First-principles data

AgGdTe2 (P-42_1m, no. 113) was studied in r2SCAN+rVV10 shifted to the HSE06 gap, where its computed onset energy in excess of the band gap E_g equals 0.43 eV, its direct absorption onset at α = 10 μm⁻¹ equals 2.29 eV, its direct-transition absorption coefficient α(589 nm) equals 4.0 per μm and its ideal solar cell efficiency for a 0.5 μm thick absorber with direct absorption only equals 19.5 %.
Ni3Fr2Se4 (Fmmm, no. 69) was studied in r2SCAN+rVV10 shifted to the HSE06 gap, where its computed onset energy in excess of the band gap E_g equals 0.49 eV, its direct absorption onset at α = 10 μm⁻¹ equals 2.70 eV, its direct-transition absorption coefficient α(589 nm) equals 0.00 per μm and its ideal solar cell efficiency for a 0.5 μm thick absorber with direct absorption only equals 10.6 %.
AcLa2Tl3Te6 (C2/m, no. 12) was studied in r2SCAN+rVV10 shifted to the HSE06 gap, where its computed onset energy in excess of the band gap E_g equals 1.17 eV, its direct absorption onset at α = 10 μm⁻¹ equals 3.14 eV, its direct-transition absorption coefficient α(589 nm) equals 0.00 per μm and its ideal solar cell efficiency for a 0.5 μm thick absorber with direct absorption only equals 5.0 %.
BiTe2Br4 (P-1, no. 2) was studied in r2SCAN+rVV10 shifted to the HSE06 gap, where its computed onset energy in excess of the band gap E_g equals 0.01 eV, its direct absorption onset at α = 10 μm⁻¹ equals 1.53 eV, its direct-transition absorption coefficient α(589 nm) equals 10 per μm and its ideal solar cell efficiency for a 0.5 μm thick absorber with direct absorption only equals 32.7 %.
Within r2SCAN shifted to the HSE06 gap, Cr3Mg2YS8 (R-3m, no. 166) is found to have a computed onset energy in excess of the band gap E_g of 0.23 eV, a direct absorption onset at α = 10 μm⁻¹ of 3.14 eV, a direct-transition absorption coefficient α(589 nm) of 0.00 per μm and an ideal solar cell efficiency for a 0.5 μm thick absorber with direct absorption only of 6.9 %.
Nb2PaNa3N6 (C2/m, no. 12) was studied in r2SCAN shifted to the HSE06 gap, where its computed onset energy in excess of the band gap E_g equals 0.38 eV, its direct absorption onset at α = 10 μm⁻¹ equals 2.73 eV, its direct-transition absorption coefficient α(589 nm) equals 0.00 per μm and its ideal solar cell efficiency for a 0.5 μm thick absorber with direct absorption only equals 9.2 %.
Within r2SCAN+rVV10 shifted to the HSE06 gap, HfTe4Cl6 (P-1, no. 2) is found to have a computed onset energy in excess of the band gap E_g of 0.01 eV, a direct absorption onset at α = 10 μm⁻¹ of 1.59 eV, a direct-transition absorption coefficient α(589 nm) of 20 per μm and an ideal solar cell efficiency for a 0.5 μm thick absorber with direct absorption only of 32.5 %.
In3AgP2Te2 (P-4m2, no. 115) was studied in r2SCAN+rVV10 shifted to the HSE06 gap, where its computed onset energy in excess of the band gap E_g equals 0.05 eV, its direct absorption onset at α = 10 μm⁻¹ equals 2.41 eV, its direct-transition absorption coefficient α(589 nm) equals 9.0 per μm and its ideal solar cell efficiency for a 0.5 μm thick absorber with direct absorption only equals 22.3 %.
Hg2Ag2Te3O12 (P2_1/c, no. 14) was studied in r2SCAN shifted to the HSE06 gap, where its computed onset energy in excess of the band gap E_g equals 0.20 eV, its direct absorption onset at α = 10 μm⁻¹ equals 3.76 eV, its direct-transition absorption coefficient α(589 nm) equals 1.6 per μm and its ideal solar cell efficiency for a 0.5 μm thick absorber with direct absorption only equals 23.8 %.
Cs3Y3ZrS8 (R-3m) was studied in r2SCAN+rVV10 shifted to the HSE06 gap, where its computed onset energy in excess of the band gap E_g equals 0.38 eV, its direct absorption onset at α = 10 μm⁻¹ equals 3.52 eV, its direct-transition absorption coefficient α(589 nm) equals 0.00 per μm and its ideal solar cell efficiency for a 0.5 μm thick absorber with direct absorption only equals 3.5 %.
RuCaO3 (R-3, no. 148) was studied in r2SCAN shifted to the HSE06 gap, where its computed onset energy in excess of the band gap E_g equals 0.01 eV, its direct absorption onset at α = 10 μm⁻¹ equals 2.39 eV, its direct-transition absorption coefficient α(589 nm) equals 0.00 per μm and its ideal solar cell efficiency for a 0.5 μm thick absorber with direct absorption only equals 14.7 %.
AuSe4S2Cl2 (P-1, no. 2) was studied in r2SCAN+rVV10 shifted to the HSE06 gap, where its computed onset energy in excess of the band gap E_g equals 0.12 eV, its direct absorption onset at α = 10 μm⁻¹ equals 1.17 eV and its ideal solar cell efficiency for a 0.5 μm thick absorber with direct absorption only equals 20.9 %.
TiInK2I6 (P1, no. 1) was studied in r2SCAN+U+rVV10 shifted to the HSE06 gap, where its computed onset energy in excess of the band gap E_g equals 0.07 eV, its direct absorption onset at α = 10 μm⁻¹ equals 1.87 eV, its direct-transition absorption coefficient α(589 nm) equals 6.0 per μm and its ideal solar cell efficiency for a 0.5 μm thick absorber with direct absorption only equals 23.5 %.
MnAlCl6 (C2) was studied in r2SCAN+U+rVV10 shifted to the HSE06 gap, where its computed onset energy in excess of the band gap E_g equals 0.14 eV, its direct absorption onset at α = 10 μm⁻¹ equals 2.48 eV, its direct-transition absorption coefficient α(589 nm) equals 0.00 per μm and its ideal solar cell efficiency for a 0.5 μm thick absorber with direct absorption only equals 17.9 %.
PaOSI (R3m, no. 160) was studied in r2SCAN+rVV10 shifted to the HSE06 gap, where its computed onset energy in excess of the band gap E_g equals 0.16 eV, its direct absorption onset at α = 10 μm⁻¹ equals 1.98 eV, its direct-transition absorption coefficient α(589 nm) equals 14 per μm and its ideal solar cell efficiency for a 0.5 μm thick absorber with direct absorption only equals 23.4 %.
Within r2SCAN+rVV10 shifted to the HSE06 gap, skippenite (Bi2TeSe2) (R-3m) is found to have a computed onset energy in excess of the band gap E_g of 0.16 eV, a direct absorption onset at α = 10 μm⁻¹ of 1.75 eV, a direct-transition absorption coefficient α(589 nm) of 50 per μm and an ideal solar cell efficiency for a 0.5 μm thick absorber with direct absorption only of 28.6 %.
In2Te3 (Cm, no. 8) was studied in r2SCAN+rVV10 shifted to the HSE06 gap, where its computed onset energy in excess of the band gap E_g equals 0.62 eV, its direct absorption onset at α = 10 μm⁻¹ equals 1.77 eV and its ideal solar cell efficiency for a 0.5 μm thick absorber with direct absorption only equals 13.8 %.
YGdS3 (Pnma, no. 62) was studied in r2SCAN shifted to the HSE06 gap, where its computed onset energy in excess of the band gap E_g equals 0.51 eV, its direct absorption onset at α = 10 μm⁻¹ equals 3.04 eV, its direct-transition absorption coefficient α(589 nm) equals 1.1 per μm and its ideal solar cell efficiency for a 0.5 μm thick absorber with direct absorption only equals 15.0 %.
GaNi3Li2O8 (C2/m, no. 12) was studied in r2SCAN+U shifted to the HSE06 gap, where its computed onset energy in excess of the band gap E_g equals 0.59 eV, its direct absorption onset at α = 10 μm⁻¹ equals 3.49 eV, its direct-transition absorption coefficient α(589 nm) equals 0.00 per μm and its ideal solar cell efficiency for a 0.5 μm thick absorber with direct absorption only equals 10.8 %.
Within r2SCAN+rVV10 shifted to the HSE06 gap, GaBiSe3 (Ama2, no. 40) is found to have a computed onset energy in excess of the band gap E_g of 0.36 eV, a direct absorption onset at α = 10 μm⁻¹ of 2.59 eV, a direct-transition absorption coefficient α(589 nm) of 0.65 per μm and an ideal solar cell efficiency for a 0.5 μm thick absorber with direct absorption only of 16.5 %.
Rb2BaCu2H6 (C2/m) was studied in r2SCAN shifted to the HSE06 gap, where its computed onset energy in excess of the band gap E_g equals 0.53 eV, its direct absorption onset at α = 10 μm⁻¹ equals 3.45 eV, its direct-transition absorption coefficient α(589 nm) equals 0.00 per μm and its ideal solar cell efficiency for a 0.5 μm thick absorber with direct absorption only equals 9.7 %.
ZnTe (P6_422, no. 181) was studied in r2SCAN+rVV10 shifted to the HSE06 gap, where its computed onset energy in excess of the band gap E_g equals 0.24 eV, its direct absorption onset at α = 10 μm⁻¹ equals 2.83 eV, its direct-transition absorption coefficient α(589 nm) equals 1.6 per μm and its ideal solar cell efficiency for a 0.5 μm thick absorber with direct absorption only equals 24.5 %.
CsLiTiSe3 (Cmcm) was studied in r2SCAN+rVV10 shifted to the HSE06 gap, where its computed onset energy in excess of the band gap E_g equals 0.36 eV and its direct absorption onset at α = 10 μm⁻¹ equals 2.16 eV.
MgGaAlTe4 (I-4) was studied in r2SCAN+rVV10 shifted to the HSE06 gap, where its computed onset energy in excess of the band gap E_g equals 0.44 eV, its direct absorption onset at α = 10 μm⁻¹ equals 2.82 eV, its direct-transition absorption coefficient α(589 nm) equals 0.00 per μm and its ideal solar cell efficiency for a 0.5 μm thick absorber with direct absorption only equals 8.7 %.
Within r2SCAN+rVV10 shifted to the HSE06 gap, stannite SnCdAg2S4 is found to have a computed onset energy in excess of the band gap E_g of 0.02 eV, a direct absorption onset at α = 10 μm⁻¹ of 2.59 eV, a direct-transition absorption coefficient α(589 nm) of 6.7 per μm and an ideal solar cell efficiency for a 0.5 μm thick absorber with direct absorption only of 31.9 %.
Within r2SCAN+U shifted to the HSE06 gap, Cr3ScO9 (Cc, no. 9) is found to have a computed onset energy in excess of the band gap E_g of 0.01 eV, a direct absorption onset at α = 10 μm⁻¹ of 2.30 eV, a direct-transition absorption coefficient α(589 nm) of 0.00 per μm and an ideal solar cell efficiency for a 0.5 μm thick absorber with direct absorption only of 16.6 %.
Within r2SCAN+rVV10 shifted to the HSE06 gap, Sn2MnSbTe5 (Cmc2_1, no. 36) is found to have a computed onset energy in excess of the band gap E_g of 0.34 eV, a direct absorption onset at α = 10 μm⁻¹ of 0.74 eV, a direct-transition absorption coefficient α(589 nm) of 71 per μm and an ideal solar cell efficiency for a 0.5 μm thick absorber with direct absorption only of 0.3 %.
MgAgCaF6 (P4_2nm, no. 102) was studied in r2SCAN shifted to the HSE06 gap, where its computed onset energy in excess of the band gap E_g equals 0.00 eV, its direct absorption onset at α = 10 μm⁻¹ equals 3.24 eV, its direct-transition absorption coefficient α(589 nm) equals 0.00 per μm and its ideal solar cell efficiency for a 0.5 μm thick absorber with direct absorption only equals 3.4 %.
CrBeDy3S7 (P6_3, no. 173) was studied in r2SCAN shifted to the HSE06 gap (remark: 4f levels left out), where its computed onset energy in excess of the band gap E_g equals 0.04 eV, its direct absorption onset at α = 10 μm⁻¹ equals 3.16 eV, its direct-transition absorption coefficient α(589 nm) equals 0.00 per μm and its ideal solar cell efficiency for a 0.5 μm thick absorber with direct absorption only equals 19.2 %.
Within r2SCAN+U shifted to the HSE06 gap, NiAgBaF6 (C2, no. 5) is found to have a computed onset energy in excess of the band gap E_g of 0.09 eV, a direct absorption onset at α = 10 μm⁻¹ of 2.90 eV, a direct-transition absorption coefficient α(589 nm) of 0.00 per μm and an ideal solar cell efficiency for a 0.5 μm thick absorber with direct absorption only of 7.5 %.
NiMnP2O8 (P2_1/m, no. 11) was studied in r2SCAN+U shifted to the HSE06 gap, where its computed onset energy in excess of the band gap E_g equals 0.04 eV, its direct absorption onset at α = 10 μm⁻¹ equals 2.37 eV, its direct-transition absorption coefficient α(589 nm) equals 1.6 per μm and its ideal solar cell efficiency for a 0.5 μm thick absorber with direct absorption only equals 20.4 %.
Mg2GeTe4 (Pnma) was studied in r2SCAN+rVV10 shifted to the HSE06 gap, where its computed onset energy in excess of the band gap E_g equals 0.61 eV, its direct absorption onset at α = 10 μm⁻¹ equals 2.25 eV, its direct-transition absorption coefficient α(589 nm) equals 7.9 per μm and its ideal solar cell efficiency for a 0.5 μm thick absorber with direct absorption only equals 17.6 %.